{"compound": "NiPdGe2", "space_group": "Pmc21, no. 26", "method": "r2SCAN", "spectral reflectance R(λ) at 450 nm [%]": 53, "spectral reflectance R(λ) at 550 nm [%]": 56, "spectral reflectance R(λ) at 633 nm [%]": 56, "spectral reflectance R(λ) at 650 nm [%]": 56}
{"compound": "CaZnGe", "space_group": "P63/mmc, no. 194", "method": "r2SCAN", "spectral reflectance R(λ) at 450 nm [%]": 43, "spectral reflectance R(λ) at 550 nm [%]": 52, "spectral reflectance R(λ) at 633 nm [%]": 48, "spectral reflectance R(λ) at 650 nm [%]": 46}
{"compound": "TiNi15Si4", "space_group": "P4/mmm, no. 123", "method": "r2SCAN", "spectral reflectance R(λ) at 450 nm [%]": 60, "spectral reflectance R(λ) at 550 nm [%]": 65, "spectral reflectance R(λ) at 633 nm [%]": 68, "spectral reflectance R(λ) at 650 nm [%]": 68}
{"compound": "SrMgIn", "space_group": "P4/nmm, no. 129", "method": "r2SCAN", "spectral reflectance R(λ) at 450 nm [%]": 47, "spectral reflectance R(λ) at 550 nm [%]": 64, "spectral reflectance R(λ) at 633 nm [%]": 65, "spectral reflectance R(λ) at 650 nm [%]": 64}
{"compound": "Mo3Rh3Pd2", "space_group": "Immm, no. 71", "method": "r2SCAN", "spectral reflectance R(λ) at 450 nm [%]": 70, "spectral reflectance R(λ) at 550 nm [%]": 70, "spectral reflectance R(λ) at 633 nm [%]": 69, "spectral reflectance R(λ) at 650 nm [%]": 69}
{"compound": "Ca8Rh2Au3", "space_group": "Cmmm, no. 65", "method": "r2SCAN", "spectral reflectance R(λ) at 450 nm [%]": 53, "spectral reflectance R(λ) at 550 nm [%]": 58, "spectral reflectance R(λ) at 633 nm [%]": 62, "spectral reflectance R(λ) at 650 nm [%]": 62}
{"compound": "SrBi2As2", "space_group": "R-3m", "method": "r²SCAN+rVV10", "spectral reflectance R(λ) at 450 nm [%]": 47, "spectral reflectance R(λ) at 550 nm [%]": 47, "spectral reflectance R(λ) at 633 nm [%]": 40, "spectral reflectance R(λ) at 650 nm [%]": 38}
{"compound": "Y2Ni4Ge3P", "space_group": "P4mm, no. 99", "method": "r2SCAN", "spectral reflectance R(λ) at 450 nm [%]": 40, "spectral reflectance R(λ) at 550 nm [%]": 41, "spectral reflectance R(λ) at 633 nm [%]": 43, "spectral reflectance R(λ) at 650 nm [%]": 43}
{"compound": "Mg6Rh5Au", "space_group": "Cmmm", "method": "r2SCAN", "spectral reflectance R(λ) at 450 nm [%]": 54, "spectral reflectance R(λ) at 550 nm [%]": 61, "spectral reflectance R(λ) at 633 nm [%]": 64, "spectral reflectance R(λ) at 650 nm [%]": 64}
{"compound": "Sm2Ni3Si5", "space_group": "Ibam, no. 72", "method": "r2SCAN", "spectral reflectance R(λ) at 450 nm [%]": 48, "spectral reflectance R(λ) at 550 nm [%]": 49, "spectral reflectance R(λ) at 633 nm [%]": 49, "spectral reflectance R(λ) at 650 nm [%]": 49}
{"compound": "Sr2MgNiIn6", "space_group": "P-3m1, no. 164", "method": "r2SCAN", "spectral reflectance R(λ) at 450 nm [%]": 60, "spectral reflectance R(λ) at 550 nm [%]": 58, "spectral reflectance R(λ) at 633 nm [%]": 56, "spectral reflectance R(λ) at 650 nm [%]": 56}
{"compound": "SrNiBi2", "space_group": "C2/m, no. 12", "method": "r²SCAN+rVV10", "spectral reflectance R(λ) at 450 nm [%]": 33, "spectral reflectance R(λ) at 550 nm [%]": 56, "spectral reflectance R(λ) at 633 nm [%]": 63, "spectral reflectance R(λ) at 650 nm [%]": 64}
{"compound": "Y6Ni2Rh", "space_group": "Immm", "method": "r2SCAN", "spectral reflectance R(λ) at 450 nm [%]": 51, "spectral reflectance R(λ) at 550 nm [%]": 55, "spectral reflectance R(λ) at 633 nm [%]": 55, "spectral reflectance R(λ) at 650 nm [%]": 56}
{"compound": "Gd2PtAl6Si4", "space_group": "R-3m", "method": "r2SCAN", "spectral reflectance R(λ) at 450 nm [%]": 48, "spectral reflectance R(λ) at 550 nm [%]": 50, "spectral reflectance R(λ) at 633 nm [%]": 52, "spectral reflectance R(λ) at 650 nm [%]": 52}
{"compound": "BaNiIrP2", "space_group": "I-4m2, no. 119", "method": "r2SCAN", "spectral reflectance R(λ) at 450 nm [%]": 32, "spectral reflectance R(λ) at 550 nm [%]": 29, "spectral reflectance R(λ) at 633 nm [%]": 39, "spectral reflectance R(λ) at 650 nm [%]": 42}
{"compound": "NaAuSnTe2", "space_group": "P2/c", "method": "r²SCAN+rVV10", "spectral reflectance R(λ) at 450 nm [%]": 44, "spectral reflectance R(λ) at 550 nm [%]": 40, "spectral reflectance R(λ) at 633 nm [%]": 39, "spectral reflectance R(λ) at 650 nm [%]": 38}
{"compound": "Sr2AgAu3Zn4", "space_group": "P-4m2, no. 115", "method": "r2SCAN", "spectral reflectance R(λ) at 450 nm [%]": 69, "spectral reflectance R(λ) at 550 nm [%]": 72, "spectral reflectance R(λ) at 633 nm [%]": 71, "spectral reflectance R(λ) at 650 nm [%]": 72}
{"compound": "W3Ru3Ir2", "space_group": "Pmmm, no. 47", "method": "r2SCAN", "spectral reflectance R(λ) at 450 nm [%]": 64, "spectral reflectance R(λ) at 550 nm [%]": 63, "spectral reflectance R(λ) at 633 nm [%]": 62, "spectral reflectance R(λ) at 650 nm [%]": 62}
{"compound": "ScCuAu4Al2", "space_group": "R-3m, no. 166", "method": "r2SCAN", "spectral reflectance R(λ) at 450 nm [%]": 53, "spectral reflectance R(λ) at 550 nm [%]": 54, "spectral reflectance R(λ) at 633 nm [%]": 63, "spectral reflectance R(λ) at 650 nm [%]": 66}
{"compound": "Ta2Mn3Co", "space_group": "R-3m", "method": "r2SCAN", "spectral reflectance R(λ) at 450 nm [%]": 56, "spectral reflectance R(λ) at 550 nm [%]": 59, "spectral reflectance R(λ) at 633 nm [%]": 61, "spectral reflectance R(λ) at 650 nm [%]": 61}
{"compound": "Nb4AuC2Se", "space_group": "P-6m2, no. 187", "method": "r2SCAN", "spectral reflectance R(λ) at 450 nm [%]": 50, "spectral reflectance R(λ) at 550 nm [%]": 51, "spectral reflectance R(λ) at 633 nm [%]": 53, "spectral reflectance R(λ) at 650 nm [%]": 54}
{"compound": "Er5Sb3", "space_group": "Pnma", "method": "r²SCAN+rVV10", "spectral reflectance R(λ) at 450 nm [%]": 39, "spectral reflectance R(λ) at 550 nm [%]": 37, "spectral reflectance R(λ) at 633 nm [%]": 38, "spectral reflectance R(λ) at 650 nm [%]": 38}
{"compound": "Ca2Au3Ga4Bi", "space_group": "P-4m2, no. 115", "method": "r2SCAN", "spectral reflectance R(λ) at 450 nm [%]": 56, "spectral reflectance R(λ) at 550 nm [%]": 58, "spectral reflectance R(λ) at 633 nm [%]": 62, "spectral reflectance R(λ) at 650 nm [%]": 62}
{"compound": "Hf6ZnBi2", "space_group": "P-62m", "method": "r2SCAN", "spectral reflectance R(λ) at 450 nm [%]": 45, "spectral reflectance R(λ) at 550 nm [%]": 51, "spectral reflectance R(λ) at 633 nm [%]": 53, "spectral reflectance R(λ) at 650 nm [%]": 53}
{"compound": "VCoNiIr", "space_group": "Pmmm, no. 47", "method": "r2SCAN", "spectral reflectance R(λ) at 450 nm [%]": 69, "spectral reflectance R(λ) at 550 nm [%]": 69, "spectral reflectance R(λ) at 633 nm [%]": 68, "spectral reflectance R(λ) at 650 nm [%]": 68}
{"compound": "La5Pd5Zn2", "space_group": "C2/m, no. 12", "method": "r2SCAN", "spectral reflectance R(λ) at 450 nm [%]": 43, "spectral reflectance R(λ) at 550 nm [%]": 48, "spectral reflectance R(λ) at 633 nm [%]": 55, "spectral reflectance R(λ) at 650 nm [%]": 56}
{"compound": "BaRuZnP", "space_group": "P4/nmm, no. 129", "method": "r2SCAN", "spectral reflectance R(λ) at 450 nm [%]": 34, "spectral reflectance R(λ) at 550 nm [%]": 50, "spectral reflectance R(λ) at 633 nm [%]": 51, "spectral reflectance R(λ) at 650 nm [%]": 51}
{"compound": "NbCoRhZn", "space_group": "F-43m, no. 216", "method": "r2SCAN", "spectral reflectance R(λ) at 450 nm [%]": 57, "spectral reflectance R(λ) at 550 nm [%]": 54, "spectral reflectance R(λ) at 633 nm [%]": 53, "spectral reflectance R(λ) at 650 nm [%]": 53}
{"compound": "TaCoIr2", "space_group": "P4/mmm, no. 123", "method": "r2SCAN", "spectral reflectance R(λ) at 450 nm [%]": 60, "spectral reflectance R(λ) at 550 nm [%]": 55, "spectral reflectance R(λ) at 633 nm [%]": 54, "spectral reflectance R(λ) at 650 nm [%]": 54}
{"compound": "Ac2Rh2I", "space_group": "P-6m2, no. 187", "method": "r²SCAN+rVV10", "spectral reflectance R(λ) at 450 nm [%]": 47, "spectral reflectance R(λ) at 550 nm [%]": 49, "spectral reflectance R(λ) at 633 nm [%]": 51, "spectral reflectance R(λ) at 650 nm [%]": 50}
{"compound": "Fe3Ni", "space_group": "P4/mmm", "method": "r2SCAN", "spectral reflectance R(λ) at 450 nm [%]": 57, "spectral reflectance R(λ) at 550 nm [%]": 53, "spectral reflectance R(λ) at 633 nm [%]": 56, "spectral reflectance R(λ) at 650 nm [%]": 56}
{"compound": "Ba2Pd4SnAs3", "space_group": "P-4m2, no. 115", "method": "r2SCAN", "spectral reflectance R(λ) at 450 nm [%]": 23, "spectral reflectance R(λ) at 550 nm [%]": 51, "spectral reflectance R(λ) at 633 nm [%]": 59, "spectral reflectance R(λ) at 650 nm [%]": 59}